First-principles data

With r²SCAN, we obtain for MnPd3O8 [R-3m] (at 600 K) an a-axis lattice thermal conductivity of a single 100 nm grain of 16 W m-1 K-1, a single-grain lattice thermal conductivity κ_l (b axis, 100 nm grain) of 16 W m-1 K-1 and a single-grain lattice thermal conductivity κ_l (c axis, 100 nm grain) of 15 W m-1 K-1.

With r²SCAN with HSE06 band edges, we obtain for an indium-on-gallium antisite (InGa) in In₃GaO₆ [Ia-3] (in the growth that favours it most) (remark: Its formation energy is below zero at every Fermi level, so either the crystal takes up this defect in bulk, or a competing phase that would limit it isn't listed) a formation energy ΔE_f with the Fermi level at the center of the bandgap of -0.27 eV.